SnCdCs$_2$Te$_4$ (I$\bar{4}$2m, No. 121) | r²SCAN+rVV10 | electron effective mass m* 0.42 m₀